Calculated properties

BaLaCuBO5 [P4bm], Ag atom occupying a Cu lattice site (AgCu), 1/4 substitution; PET-OMAD-S (machine-learned potential); energy of substitution: 1.08 eV
Sn2GeSi3N8 [C2], In substituting for Si (site 1 of 2), 1 in 6; PET-OMat-S (machine-learned potential); energy of substitution: 4.13 eV
NbWS4 [P-6m2], Br atom occupying a S lattice site (BrS) (next to 3 W), 1/16 substitution; r²SCAN (remark: doubtful: it includes the strain energy of another functional's geometry); energy of substitution: 1.21 eV
NaLiGeTeO6 [R3], In atom occupying a Ge lattice site (InGe), 1/4 substitution; r²SCAN; energy of substitution: 2.75 eV
Ag6AlBi [Pmm2], Zn atom occupying an Al lattice site (ZnAl), 1/4 substitution; r²SCAN; energy of substitution: 0.10 eV
GeSi2 [Cm], Ga substituting for Ge (site 4 of 4), 1 in 12; GGA-PBE; energy of substitution: 0.46 eV
Sn4As3 [R-3m], Ga atom occupying a Sn lattice site (GaSn) (3-fold site), 1/16 substitution; GGA-PBE; energy of substitution: 0.12 eV
ZrSnS4 [P-3m1], V substituting for Zr, 1 in 4; r²SCAN (remark: doubtful: it includes the strain energy of another functional's geometry); energy of substitution: 3.04 eV
2H-WS2 [P63/mmc], P substituting for S, under +2% of biaxial strain in the (0001) plane, 1 in 16; vdW-DF-C09; energy of substitution: 1.87 eV
Pb3Hf3N8 [Imm2], C substituting for N (site 4 of 4), 1 in 16; r²SCAN (remark: doubtful: it includes the strain energy of another functional's geometry); energy of substitution: 3.67 eV
TaNb2Co3 [P4/mmm], Zr atom occupying a Nb lattice site (ZrNb), 1/8 substitution; r²SCAN; energy of substitution: -0.28 eV
InGaAsSb [P3m1], S atom occupying an As lattice site (SAs), 1/9 substitution; LDA; energy of substitution: -0.02 eV